r2SCAN predicts that La2ScPt3Sn4 [P-4m2] has an average La Bader charge of 1.60 e, an average Sc Bader charge of 1.51 e, an average Pt Bader charge of -1.51 e and an average Sn Bader charge of -0.05 e.

r2SCAN predicts that B3 Y7 [Pmma, no. 51] (remark: the magnetic order is undecided) has a max. atomic moment of 0.46 Bohr magnetons, a magnetisation μ_0M of 0.18 T, a magnitude of the spin polarisation of the Fermi-level density of states of 2 % and an E(lowest non-FM order) − E(FM) of 0.0 meV per magnetic atom.

PBEsol gives Bi1 S3 Sc1 [P21/m, no. 11] (remark: without LO-TO splitting) an ω_max(Γ) of 338 cm-1.

r2SCAN gives TiFePt2 [P4/mmm] a ΔH_f of -0.76 eV atom⁻¹.

r2SCAN+U predicts that Ge1 O7 Ti3 [P21/m, no. 11] (remark: has imaginary modes; without LO-TO splitting) has an ω_max(Γ) of 860 cm-1.

HISS gives C14H4S12 [P-1, no. 2] (external pressure of 4 GPa) a calculated minimum direct band gap of 1.951 eV.

MGGAC predicts that NbMoRuCo3 [R3m] has an average DOS within approximately ±0.2 eV of the Fermi level of 0.891 states/eV per atom, a spin polarization near the Fermi level of -16.25 % and a maximum local spin moment of 1.757 Bohr magnetons.

r2SCAN gives Na3TmSc2Se6 [C2/m] an electron effective mass m* of 0.70 mₑ.

r2SCAN+DMFT at 600 K predicts that Nb3 O10 Rh1 [Pm, no. 6] (double counting: following, bands: r2scan, kelvin: 600) has a magnetic-ion contribution to the states at the poorer edge of the DMFT gap (0 if there is no gap or a wide band sets it) of 0.00 %.

r2SCAN gives Be1 O2 [Pa-3, no. 205] (biaxial ε_∥ = -1%, (001) plane) a softest optical mode frequency at q = 0 (negative if unstable) of 327.6 cm-1, a mean electronic dielectric constant ε_∞ of 3.523 and a long-wavelength index of refraction (isotropic average) of 1.877.

r2SCAN gives Ca1 Cu1 Mg3 [Cmmm, no. 65] a stiffness matrix element C44 of 37.3 GPa, a stiffness matrix element C55 of 44.1 GPa and a stiffness matrix element C66 of 16.7 GPa.

r2SCAN with HSE06 band edges gives Li on Mg's site in CaMgSe2 [R-3m] (in the growth that favours it most) (remark: further charges may be stable) an E_form at the VBM (q = 0) of 1.12 eV and an E_form at the VBM (q = -1) of 1.20 eV.

derived from AMSET without the carriers' screening of phonons (r2SCAN's bands fitted to HSE06's, with spin-orbit coupling), and from the phonons' Boltzmann equation (r2SCAN+rVV10) gives Cu1 Hf1 Se3 Tl1 [Cmcm, no. 63] (temperature: 300) a peak n-type ZT at 600 K with the lattice thermal conductivity scaled from 300 K of 1.14.

r2SCAN predicts that Co1 Ga3 Ge2 La3 [P-62m, no. 189] has an interband ε_2 at 3 eV of 18 and an interband ε_2 at 5 eV of 6.8.

r2SCAN predicts that As4 Ca1 In4 Sr1 [P-3m1, no. 164] has a magnetic moment of 0.00 μ_B/atom.

r2SCAN predicts that Cu1 In1 Sn4 [C2/c, no. 15] has a zz component of the Cu electric-field-gradient tensor in its principal axis system of -1.79 ×10²¹ V/m², a copper electric field gradient (EFG) asymmetry parameter of 0.15, an abs(C_Q) for Cu of 9.53 MHz, a highest ν_NQR(Cu) of 4.78 MHz, a zz component of the In electric-field-gradient tensor in its principal axis system of 6.21 ×10²¹ V/m² and an indium electric field gradient (EFG) asymmetry parameter of 0.89.

optB88-vdW gives NiAg [Pmma] (spins alternating (010) planes) a magnetic moment of 0.00 μ_B/atom.

r2SCAN gives Ga2 Mg8 Zn1 [Immm, no. 71] a zz component of the Zn electric-field-gradient tensor in its principal axis system of -1.48 ×10²¹ V/m², a zinc electric field gradient (EFG) asymmetry parameter of 0.76, an abs(C_Q) for Zn of 4.37 MHz, a highest ν_NQR(Zn) of 1.20 MHz, a zz component of the Ga electric-field-gradient tensor in its principal axis system of -2.47 ×10²¹ V/m² and a gallium electric field gradient (EFG) asymmetry parameter of 0.84.

r2SCAN predicts that Ag2 P2 Pb1 [Cmcm, no. 63] (spin polarization neglected) has a theoretical density of 7.41 g/cc and a DOS at E_F of 0.413 per eV per atom.

r2SCAN+rVV10 gives As1 Eu2 Rb2 Sb1 [P4mm, no. 99] an on-site magnetic moment m_Eu of 6.87 Bohr magnetons, an on-site magnetic moment m_Sb of -0.07 Bohr magnetons and an on-site magnetic moment m_As of -0.08 Bohr magnetons.

r2SCAN gives ScHf3Mn8 [Cm] a Mn–Mn nearest-neighbor distance of 2.46 angstrom, a distance between the nearest hafnium and manganese atoms of 2.90 angstrom and a distance between the nearest scandium and manganese atoms of 2.92 angstrom.

PET-OMat-S (machine-learned potential) predicts that a (100)-oriented surface of Br2 Cl4 Cs2 Te1 [I4/mmm, no. 139] (film 7.5 angstroms in thickness) has a γ_surf of 0.05 J m-2.

r2SCAN with hybrid band edges gives a-Y0.8Zr0.2O1.16N0.29 on a 4H-SiC substrate (remark: a learned potential made the glass; this method failed a lab check: barrier for electrons) an electron tunneling barrier of -0.261 eV.

r2SCAN+rVV10 shifted to the HSE06 gap gives As1 Ba6 Bi2 Sb1 [P21/c, no. 14] a calculated E_onset − E_g of 0.14 eV, an absorption threshold for vertical transitions at α = 10 μm⁻¹ of 1.86 eV, a direct optical absorption coefficient α at λ = 589 nm of 26 per μm and a η_max of an ideal 0.5 μm thick solar cell (direct transitions only) of 28.7 %.

r2SCAN+rVV10 with HSE06 band edges gives N replacing Te (NTe) in Ag1 Ga1 Te2 [I-42d, no. 122] (in the growth environment that most promotes this defect) an E_form at the VBM (q = 0) of 2.91 eV and an E_form at the VBM (q = -1) of 2.94 eV.

r2SCAN gives Mg1 Ti1 Zn2 [P4/mmm, no. 123] an atomic volume of 16.0 Å³ per atom.

r2SCAN+rVV10 gives In1 La2 Te1 [Cmcm, no. 63] a direction-averaged CLTE at room temperature (full QHA with r2SCAN) of 11.4 ppm/°C and a percentage of the positive CTE contribution offset by negative-Grüneisen modes at room temperature (r2SCAN) of 0.00 %.

r2SCAN+SOC predicts that Au1 Mo1 Pt1 [Cmmm, no. 65] has a calculated VBM–CBM gap of 0.00 eV.

SevenNet-l3i5 (machine-learned potential) gives Al1 Fe2 La1 O6 [P4/mmm, no. 123] (remark: without LO-TO splitting) an ω_max(Γ) of 634 cm-1.

r2SCAN gives Al1 Cu3 Ga4 La2 [P-4m2, no. 115] a ħω_p (intraband, unscreened) of 4.75 eV, a lowest unscreened intraband plasma energy over electric-field directions of 3.75 eV, a lowest plasmon energy of 13.55 eV, a plasmonic figure of merit −ε′/ε″ at 633 nm of 0.09, a solar absorptance of an opaque sample of 41 % and a T_vis of a 10 nm film of 27 %.

r2SCAN+rVV10 and r2SCAN predicts that Ba2 Br1 N1 [R-3m, no. 166] has a conduction-band Fröhlich electron–phonon coupling constant of 2.52, a polaron binding energy for electrons of 94 meV, a m*_pol (electron) of 0.98 mₑ, a Fröhlich electron-phonon coupling parameter for holes of 4.54, a hole polaron binding energy of 175 meV and an effective LO phonon energy ħω_LO of 36 meV.

r2SCAN gives Ba3 Se4 Zn1 [R-3c, no. 167] (+1.6% uniaxial deformation along [0001], cell otherwise fixed) a median optical excitation energy of 5.884 eV, a strain energy per atom of 1.462 meV/atom and an applied uniaxial stress (σ > 0 for tension) of 0.959 GPa.